{"formula": "Be2MnPuH8", "sg": "#162", "xc": "DFT (r2SCAN)", "electron density-of-states effective mass [mₑ]": 12, "electron effective density of states (Nc) at 300 K [per cm³]": 1e+21, "gap to the next-higher conduction band in the same spin channel [eV]": 0.04, "valence-band hole effective mass [mₑ]": 3.0, "density of states effective mass of holes [mₑ]": 2.7, "Nv at 300 K [per cm³]": 1.1e+20}
{"formula": "SrGdCoO4", "sg": "I4mm", "xc": "r2SCAN+U", "electron density-of-states effective mass [mₑ]": 2.6, "electron effective density of states (Nc) at 300 K [per cm³]": 1e+20, "gap to the next-higher conduction band in the same spin channel [eV]": 0.17, "valence-band hole effective mass [mₑ]": 4.5, "density of states effective mass of holes [mₑ]": 4.9, "Nv at 300 K [per cm³]": 2.7e+20}
{"formula": "C7H15N3O6", "sg": "#1", "xc": "r2SCAN+rVV10", "electron density-of-states effective mass [mₑ]": 10, "electron effective density of states (Nc) at 300 K [per cm³]": 8.3e+20, "energy difference between the first and second conduction bands [eV]": 0.29, "valence-band hole effective mass [mₑ]": 5.4, "density of states effective mass of holes [mₑ]": 8.2, "Nv at 300 K [per cm³]": 5.8e+20}
{"formula": "Ba5As2PO", "sg": "#36", "xc": "r2SCAN+rVV10", "electron density-of-states effective mass [mₑ]": 5.5, "electron effective density of states (Nc) at 300 K [per cm³]": 3.2e+20, "gap to the next-higher conduction band in the same spin channel [eV]": 0.00, "valence-band hole effective mass [mₑ]": 1.1, "density of states effective mass of holes [mₑ]": 2.2, "Nv at 300 K [per cm³]": 8e+19}
{"formula": "Sr6Te5Se", "sg": "#12", "xc": "r2SCAN+rVV10", "electron density-of-states effective mass [mₑ]": 0.93, "electron effective density of states (Nc) at 300 K [per cm³]": 2.2e+19, "energy difference between the first and second conduction bands [eV]": 0.46, "valence-band hole effective mass [mₑ]": 0.70, "density of states effective mass of holes [mₑ]": 1.2, "Nv at 300 K [per cm³]": 3.3e+19}
{"formula": "Cs5I4Cl", "sg": "Immm", "xc": "r2SCAN+rVV10", "electron density-of-states effective mass [mₑ]": 0.37, "electron effective density of states (Nc) at 300 K [per cm³]": 5.7e+18, "energy difference between the first and second conduction bands [eV]": 0.41, "valence-band hole effective mass [mₑ]": 2.5, "density of states effective mass of holes [mₑ]": 6.1, "Nv at 300 K [per cm³]": 3.8e+20}
{"formula": "Nb2CuLaO7Cl", "sg": "#55", "xc": "DFT (r2SCAN)", "electron density-of-states effective mass [mₑ]": 2.6, "electron effective density of states (Nc) at 300 K [per cm³]": 1e+20, "gap to the next-higher conduction band in the same spin channel [eV]": 0.14, "valence-band hole effective mass [mₑ]": 6.7, "density of states effective mass of holes [mₑ]": 5.7, "Nv at 300 K [per cm³]": 3.4e+20}
{"formula": "ThSr2S4", "sg": "#55", "xc": "r2SCAN+rVV10", "electron density-of-states effective mass [mₑ]": 0.85, "electron effective density of states (Nc) at 300 K [per cm³]": 2e+19, "energy difference between the first and second conduction bands [eV]": 0.17, "valence-band hole effective mass [mₑ]": 2.1, "density of states effective mass of holes [mₑ]": 2.8, "Nv at 300 K [per cm³]": 1.2e+20}
{"formula": "ScKO2", "sg": "#194", "xc": "DFT (r2SCAN)", "electron density-of-states effective mass [mₑ]": 2.0, "electron effective density of states (Nc) at 300 K [per cm³]": 7.1e+19, "energy difference between the first and second conduction bands [eV]": 0.31, "valence-band hole effective mass [mₑ]": 2.0, "density of states effective mass of holes [mₑ]": 7.0, "Nv at 300 K [per cm³]": 4.7e+20}
{"formula": "Sr2PuO5", "sg": "C2/c", "xc": "DFT (r2SCAN)", "electron density-of-states effective mass [mₑ]": 11, "electron effective density of states (Nc) at 300 K [per cm³]": 9.2e+20, "gap to the next-higher conduction band in the same spin channel [eV]": 0.11, "valence-band hole effective mass [mₑ]": 9.5, "density of states effective mass of holes [mₑ]": 8.5, "Nv at 300 K [per cm³]": 6.2e+20}
{"formula": "FeVLiSi", "sg": "#216", "xc": "DFT (r2SCAN)", "electron density-of-states effective mass [mₑ]": 1.3, "electron effective density of states (Nc) at 300 K [per cm³]": 3.5e+19, "energy difference between the first and second conduction bands [eV]": 0.83, "valence-band hole effective mass [mₑ]": 0.99, "density of states effective mass of holes [mₑ]": 4.1, "Nv at 300 K [per cm³]": 2.1e+20}
{"formula": "C8H24AsGaSi2", "sg": "P-1", "xc": "r2SCAN+rVV10", "electron density-of-states effective mass [mₑ]": 0.52, "electron effective density of states (Nc) at 300 K [per cm³]": 9.4e+18, "energy difference between the first and second conduction bands [eV]": 0.27, "valence-band hole effective mass [mₑ]": 16, "density of states effective mass of holes [mₑ]": 9.0, "Nv at 300 K [per cm³]": 6.8e+20}
{"formula": "Ag5AuF4", "sg": "Cm", "xc": "DFT (r2SCAN)", "electron density-of-states effective mass [mₑ]": 2.2, "electron effective density of states (Nc) at 300 K [per cm³]": 8e+19, "energy difference between the first and second conduction bands [eV]": 1.84, "valence-band hole effective mass [mₑ]": 3.7, "density of states effective mass of holes [mₑ]": 10, "Nv at 300 K [per cm³]": 8.2e+20}
{"formula": "C8H10FN3O5", "sg": "#4", "xc": "r2SCAN+rVV10", "electron density-of-states effective mass [mₑ]": 9.9, "electron effective density of states (Nc) at 300 K [per cm³]": 7.8e+20, "energy difference between the first and second conduction bands [eV]": 0.00, "valence-band hole effective mass [mₑ]": 15, "density of states effective mass of holes [mₑ]": 15, "Nv at 300 K [per cm³]": 1.5e+21}
{"formula": "BiAsS3", "sg": "Pnma", "xc": "r2SCAN+rVV10", "electron density-of-states effective mass [mₑ]": 0.35, "electron effective density of states (Nc) at 300 K [per cm³]": 5.2e+18, "energy difference between the first and second conduction bands [eV]": 0.19, "valence-band hole effective mass [mₑ]": 0.55, "density of states effective mass of holes [mₑ]": 0.60, "Nv at 300 K [per cm³]": 1.2e+19}
{"formula": "NiAg6F8", "sg": "#148", "xc": "r2SCAN+U", "electron density-of-states effective mass [mₑ]": 0.40, "electron effective density of states (Nc) at 300 K [per cm³]": 6.3e+18, "gap to the next-higher conduction band in the same spin channel [eV]": 3.52, "energy separation to the opposite-spin conduction band minimum [eV]": 0.02, "valence-band hole effective mass [mₑ]": 6.0, "density of states effective mass of holes [mₑ]": 9.4}
{"formula": "CsMnCl4", "sg": "C2/m", "xc": "r2SCAN+U+rVV10", "electron density-of-states effective mass [mₑ]": 11, "electron effective density of states (Nc) at 300 K [per cm³]": 9.3e+20, "gap to the next-higher conduction band in the same spin channel [eV]": 0.02, "valence-band hole effective mass [mₑ]": 8.8, "density of states effective mass of holes [mₑ]": 8.0, "Nv at 300 K [per cm³]": 5.7e+20}
{"formula": "Y3In5O12", "sg": "Ia-3d", "xc": "DFT (r2SCAN)", "electron density-of-states effective mass [mₑ]": 0.31, "electron effective density of states (Nc) at 300 K [per cm³]": 4.4e+18, "energy difference between the first and second conduction bands [eV]": 1.92, "valence-band hole effective mass [mₑ]": 4.8, "density of states effective mass of holes [mₑ]": 10, "Nv at 300 K [per cm³]": 8.4e+20}
{"formula": "BiDySr2O6", "sg": "#148", "xc": "DFT (r2SCAN)", "electron density-of-states effective mass [mₑ]": 1.3, "electron effective density of states (Nc) at 300 K [per cm³]": 3.9e+19, "energy difference between the first and second conduction bands [eV]": 3.14}
{"formula": "TcCs2Br5F", "sg": "#107", "xc": "r2SCAN+rVV10", "electron density-of-states effective mass [mₑ]": 12, "electron effective density of states (Nc) at 300 K [per cm³]": 9.9e+20, "gap to the next-higher conduction band in the same spin channel [eV]": 0.13, "valence-band hole effective mass [mₑ]": 4.2, "density of states effective mass of holes [mₑ]": 5.0, "Nv at 300 K [per cm³]": 2.8e+20}
{"formula": "CrK2Cl4", "sg": "#123", "xc": "r2SCAN+U+rVV10", "electron density-of-states effective mass [mₑ]": 6.8, "electron effective density of states (Nc) at 300 K [per cm³]": 4.4e+20, "gap to the next-higher conduction band in the same spin channel [eV]": 0.64, "density of states effective mass of holes [mₑ]": 27, "Nv at 300 K [per cm³]": 3.5e+21, "energy separation to the next valence band of the same spin [eV]": 0.00}
{"formula": "ZrAg2BaS4", "sg": "#23", "xc": "r2SCAN+rVV10", "electron density-of-states effective mass [mₑ]": 1.3, "electron effective density of states (Nc) at 300 K [per cm³]": 3.5e+19, "energy difference between the first and second conduction bands [eV]": 0.26, "valence-band hole effective mass [mₑ]": 0.43, "density of states effective mass of holes [mₑ]": 0.43, "Nv at 300 K [per cm³]": 7.2e+18}
{"formula": "CuBaSbTe3", "sg": "#11", "xc": "r2SCAN+rVV10", "electron density-of-states effective mass [mₑ]": 0.40, "electron effective density of states (Nc) at 300 K [per cm³]": 6.2e+18, "energy difference between the first and second conduction bands [eV]": 0.24, "valence-band hole effective mass [mₑ]": 0.90, "density of states effective mass of holes [mₑ]": 3.3, "Nv at 300 K [per cm³]": 1.5e+20}
{"formula": "TlFeNpO6", "sg": "P-31c", "xc": "DFT (r2SCAN)", "electron density-of-states effective mass [mₑ]": 1.4, "electron effective density of states (Nc) at 300 K [per cm³]": 4.2e+19, "gap to the next-higher conduction band in the same spin channel [eV]": 0.35, "valence-band hole effective mass [mₑ]": 22, "density of states effective mass of holes [mₑ]": 18, "Nv at 300 K [per cm³]": 2e+21}
{"formula": "olivine FeMnSiO4", "xc": "r2SCAN+U", "electron density-of-states effective mass [mₑ]": 1.3, "electron effective density of states (Nc) at 300 K [per cm³]": 3.6e+19, "gap to the next-higher conduction band in the same spin channel [eV]": 0.17, "valence-band hole effective mass [mₑ]": 15, "density of states effective mass of holes [mₑ]": 14, "Nv at 300 K [per cm³]": 1.3e+21}
{"formula": "KY(TeO3)2", "sg": "Pnma", "xc": "DFT (r2SCAN)", "electron density-of-states effective mass [mₑ]": 1.8, "electron effective density of states (Nc) at 300 K [per cm³]": 5.8e+19, "energy difference between the first and second conduction bands [eV]": 0.03, "valence-band hole effective mass [mₑ]": 1.8, "density of states effective mass of holes [mₑ]": 2.1, "Nv at 300 K [per cm³]": 7.8e+19}
{"formula": "AuSr2O2Cl", "sg": "#166", "xc": "DFT (r2SCAN)", "electron density-of-states effective mass [mₑ]": 2.5, "electron effective density of states (Nc) at 300 K [per cm³]": 1e+20, "energy difference between the first and second conduction bands [eV]": 1.94, "valence-band hole effective mass [mₑ]": 10, "density of states effective mass of holes [mₑ]": 20, "Nv at 300 K [per cm³]": 2.2e+21}
{"formula": "GaInZnTe2Se2", "sg": "#5", "xc": "r2SCAN+rVV10", "electron density-of-states effective mass [mₑ]": 0.26, "electron effective density of states (Nc) at 300 K [per cm³]": 3.3e+18, "energy difference between the first and second conduction bands [eV]": 0.87, "valence-band hole effective mass [mₑ]": 0.38, "density of states effective mass of holes [mₑ]": 0.71, "Nv at 300 K [per cm³]": 1.5e+19}
{"formula": "SrMoON2", "sg": "Pmc21", "xc": "DFT (r2SCAN)", "electron density-of-states effective mass [mₑ]": 1.3, "electron effective density of states (Nc) at 300 K [per cm³]": 3.6e+19, "energy difference between the first and second conduction bands [eV]": 0.74, "valence-band hole effective mass [mₑ]": 1.3, "density of states effective mass of holes [mₑ]": 3.4, "Nv at 300 K [per cm³]": 1.6e+20}
{"formula": "Ac5LaP6", "sg": "#12", "xc": "r2SCAN+rVV10", "electron density-of-states effective mass [mₑ]": 0.53, "electron effective density of states (Nc) at 300 K [per cm³]": 9.6e+18, "energy difference between the first and second conduction bands [eV]": 0.67, "valence-band hole effective mass [mₑ]": 0.42, "density of states effective mass of holes [mₑ]": 1.2, "Nv at 300 K [per cm³]": 3.3e+19}
{"formula": "InSr2NaCl8", "sg": "#10", "xc": "r2SCAN+rVV10", "electron density-of-states effective mass [mₑ]": 0.98, "electron effective density of states (Nc) at 300 K [per cm³]": 2.4e+19, "energy difference between the first and second conduction bands [eV]": 2.31, "valence-band hole effective mass [mₑ]": 9.1, "density of states effective mass of holes [mₑ]": 8.5, "Nv at 300 K [per cm³]": 6.3e+20}
{"formula": "CdPb2Cs3Br9", "sg": "#164", "xc": "r2SCAN+rVV10", "electron density-of-states effective mass [mₑ]": 0.32, "electron effective density of states (Nc) at 300 K [per cm³]": 4.5e+18, "energy difference between the first and second conduction bands [eV]": 1.19, "valence-band hole effective mass [mₑ]": 0.61, "density of states effective mass of holes [mₑ]": 2.5, "Nv at 300 K [per cm³]": 1e+20}